First-principles data

tetragonal CaAg2S4 (I4_1/a) was studied in optPBE-vdW, where its unit cell volume equals 610.9 Å³ and its number of formula units Z equals 4.
Within PBE, cubic ScN is found to have a conventional cell volume (8 atoms) of 92.23 Å³ and a volume per atom of 11.53 Å³.
Hg2Mg4S2Te3Se (Cm) was studied in PBEsol, where its volume of the unit cell (24 atoms) equals 693.6 Å³.
trigonal EuAl35ON35 (P3m1) was studied in r2SCAN, where its volume of the unit cell equals 763.9 Å³, its number of formula units Z equals 1 and its volume per atom equals 10.61 Å³.
Within PBEsol, trigonal In4YSc3N8 (P3m1) is found to have a volume of the conventional unit cell (Z = 1) of 242.4 Å³.
tetragonal SrZn2Si2 (P4/nmm) was studied in r2SCAN, where its conventional cell volume equals 190.4 Å³ and its number of atoms in the cell equals 10.
tetragonal Ca10MgCd (I4/mmm) was studied in HSEsol, where its unit cell volume equals 912.5 Å³ and its number of formula units Z equals 2.
Within MACE-MPA-0 (machine-learned potential), hexagonal GaN (P6_3/mmc) is found to have a cell volume V (4 atoms) of 38.74 Å³ and a volume per atom of 9.686 Å³.